AsSeO (space group I4/mmm) by MACE-MPA-0 (machine-learned potential) -> unit cell volume (12 atoms) 204.5 Å³, volume per atom 17.04 Å³
Sn2S3Se (space group R-3m) by PBEsol -> unit-cell volume (hexagonal axes) 862.5 Å³, number of formula units Z 6
Mo4SSe6Te (space group Pm) by SevenNet-l3i5+D3(BJ) (machine-learned potential) -> volume of the conventional unit cell 242.3 Å³, number of formula units Z 1, volume per atom 20.19 Å³
MnNaCsCl4Br2 (space group I-4m2) by PET-OMat-S (machine-learned potential) -> cell volume V (18 atoms) 544.8 Å³, volume per atom 30.27 Å³
NiAu6Ta (space group P4/mmm) by PBEsol -> unit cell volume (8 atoms) 132.2 Å³
ZrMg2Ca2Si3O12 (space group I41/acd) by r²SCAN -> unit-cell volume (160 atoms) 1702 Å³, volume per atom 10.64 Å³
PbSnPd4Ge2 (space group Cc) by PET-OMAD-S (machine-learned potential) -> unit-cell volume 568.7 Å³, number of formula units Z 4, volume per atom 17.77 Å³
W7In8Se15S7 (space group R3) by r²SCAN -> cell volume V (hexagonal axes, Z = 3) 2927 Å³, volume per atom 26.37 Å³
Al4SrBa (space group F-43m) by r²SCAN -> unit cell volume 589.7 Å³, number of formula units Z 4
Ta5Ge2C3 (space group R-3m) by r²SCAN -> cell volume V (hexagonal axes) 405.8 Å³, number of formula units Z 3
WMoPb2O8 (space group I-4) by HSE06 -> unit-cell volume (24 atoms) 365.2 Å³, volume per atom 15.21 Å³
rock-salt ZrN (space group Fm-3m) by LDA -> unit-cell volume 92.46 Å³, number of atoms in the cell 8
cinnabar-type CdTe by PET-OMat-S (machine-learned potential) -> unit cell volume (6 atoms) 193.9 Å³
Al3ZnSc2 (space group R-3m) by AM05 -> unit cell volume (hexagonal axes, 18 atoms) 312.4 Å³
V12AuSi3 (space group Pmmm) by r²SCAN -> unit-cell volume 211.5 Å³, number of formula units Z 1
Zn2Lu3Y3N2 (space group R-3m) by HSE06 -> unit cell volume (hexagonal axes, Z = 6) 1256 Å³
Bi2O3 (space group Fd-3m) by PBE -> unit cell volume 1522 Å³, number of atoms in the cell 80, volume per atom 19.03 Å³
SnPb5S5Te (space group P3m1) by BEEF-vdW -> volume of the conventional unit cell 364.2 Å³, number of formula units Z 1
D023 Al3Hf by r²SCAN -> unit cell volume 269.6 Å³, number of formula units Z 4, volume per atom 16.85 Å³
ErAgSe2 (space group P212121) by r2SCAN+rVV10 -> conventional cell volume 381.6 Å³, number of atoms in the cell 16
Sn2CuCoHf2 (space group P-4m2) by r²SCAN -> conventional cell volume (6 atoms) 113.7 Å³
ZnCu2O3 (space group Pmmn) by r2SCAN+rVV10 -> cell volume (Z = 2) 119.6 Å³
Nb2TaZrHfN5 (space group Imm2) by PET-OMat-S (machine-learned potential) -> cell volume (Z = 2) 226.6 Å³
Ce2Mn3Cu9As7 (space group P-6) by r²SCAN -> cell volume 339.1 Å³, number of atoms in the cell 21, volume per atom 16.15 Å³